Simulation summary

ScPSe (I4/mmm, tetragonal)
functional: SOGGA11
volume per atom: 18.2 Å3/atom

YTaSn (P4/nmm)
functional: r²SCAN
absolute value of the spin moment μS at the Y site (SOC included): 0.20 μ_B
spin contribution to the total magnetic moment with SOC: 0.58 μB per formula unit

r-Al2Ti
functional: r²SCAN
magnetic moment: 0.00 μB per atom

InAuRb2I6 (P1, triclinic)
functional: r2SCAN+rVV10
average Bader charge of Rb: 0.84 e
average Bader charge of Au: -0.09 e
average Bader charge of In: 1.13 e
average Bader charge of I: -0.46 e

OsLaGeSi (P2_1/m, monoclinic)
functional: r²SCAN
heat of formation: -0.80 eV per atom

Au3Sc2Y (P4/mmm, tetragonal)
functional: r²SCAN
volume per atom: 20.5 Å3/atom

ilmenite-type SnTiO3 (R-3), sheet, 1 layer
functional: MS2
calculated direct band gap: 2.737 eV

TiS5 (Cmcm, orthorhombic)
functional: r2SCAN with spin–orbit coupling
remark: The undoped crystal's own electrons and holes change the coefficient by 10 μV/K or more up to 10¹⁹ per cm³ at 300 K, up to 10¹⁹ at 600 K and up to 10²⁰ at 900 K, and the second set's often at heavier doping and lower temperature too. Those values, of which some even have their sign reversed, hang on the gap, and on giving electrons and holes the same relaxation time. r2SCAN usually makes a gap too narrow. HSE06 gives these bands a gap of 0.06 eV
intrinsic S at T = 300 K (DOS scattering model): 5 uV/K
intrinsic S at T = 600 K (DOS scattering model): 3 uV/K
intrinsic S at T = 900 K (DOS scattering model): 12 uV/K

Pt2PdLa2Ba (P2_1/m, monoclinic)
functional: r2SCAN+rVV10
heat of formation: -1.00 eV per atom

Ba2YAlO5 (Imma)
functional: LAK
remark: doubtful: it includes the strain energy of another functional's geometry
heat of formation: -3.38 eV per atom

Na2Hg(HF2)F4 (Pnnm)
functional: r²SCAN
magnetic moment at the Hg site: 0.34 μ_B

V2Sn (I4/mmm)
functional: r²SCAN
a-axis length: 3.253 Å
unit-cell parameter c: 8.882 Å
mass density: 7.793 g/cc
mean nearest-neighbour (NN) spacing: 2.640 Å
shortest V nearest-neighbour distance: 2.566 Å
longest V–X distance (X = first-shell neighbor): 2.832 Å

RuLa3N (Pnma, orthorhombic)
functional: r²SCAN
electric field gradient Vzz at Ru: -12.2 ×10²¹ V/m²
ηQ(Ru): 0.60
absolute value of eQV_zz/h at the ruthenium nucleus: 135 MHz
highest pure quadrupole resonance frequency of ruthenium: 38.3 MHz
electric field gradient Vzz at N: -0.40 ×10²¹ V/m²
ηQ(N): 0.47

La3Se2S (P-3m1, trigonal)
functional: r²SCAN
a-axis length: 4.256 Å
unit-cell parameter c: 10.48 Å

C11H14N4O7 (P-1)
functional: r2SCAN+rVV10 shifted to the HSE06 gap
long-wavelength refractive index: 1.85
optical permittivity ε_opt: 3.41
n(589 nm): 1.97
optical birefringence (λ → ∞): 0.447
Δn(589 nm): 0.591
Abbe number: 6.5

scheelite-type yttrium vanadate (I41/a, #88), manganese on the yttrium site
functional: r2SCAN with HSE06 band edges
PL FWHM (300 K, electron capture, initial charge 0): 0.66 eV

tetragonal Na3PS4 (P-421c)
functional: OFR2
heat of formation: -0.94 eV per atom

Ca3Al2P4 (C2/c), (10-1) surface
functional: r²SCAN
surface ionization potential: 4.34 eV

AmLiFr2Cl6 (Fm-3m, cubic)
functional: r2SCAN+rVV10
heat of formation: -2.35 eV per atom

Pd4Rh2La2B (P4/mmm, tetragonal), platinum dopant on a palladium site (PtPd) (13-fold site), 1 in 16
functional: HSE06
remark: doubtful
electronic DOS in a window of about ±0.4 eV centered on the Fermi energy: 0.143 states/eV per atom

Sr2Si3 (Cmcm, orthorhombic)
functional: LDA
electronic DOS in a window of about ±0.4 eV centered on the Fermi energy: 0.480 states/eV per atom

MoInO4F (C2/m, monoclinic), at 1.5 GPa
functional: HSE06
calculated direct band gap: 5.504 eV

NaAsS2 (R-3), (10-11) surface
functional: r²SCAN
surface ionization potential: 5.80 eV

K2PuNb3O12 (R-3m)
functional: r²SCAN
n-type DOS effective mass: 1.2 m_e
300 K effective density of conduction-band states NC: 3.5e+19 cm^-3
energy offset of the next same-spin conduction band: 0.21 eV
effective mass (holes): 3.4 m_e
hole density-of-states effective mass: 7.5 m_e
effective density of states at the valence band edge at 300 K: 5.1e+20 cm^-3